Reported measurements

ThO2 (Fm-3m, Z = 4, 298 K) was studied experimentally, and its volume of the conventional unit cell equals 175.2 Å³.